Calculated properties

Formula & Space group & Case & Method & Density of states N(E) averaged over approximately E$_{F}$ ± 0.2 eV [states/eV per atom] & Strain energy [meV atom⁻¹] & Applied uniaxial stress (σ > 0 for tension) [GPa] \\
\hline
tetragonal HfTiSi & P4/nmm, tetragonal & +0.8% strain applied along the [110] axis & TM & 0.819 & 0.701 & 1.962 \\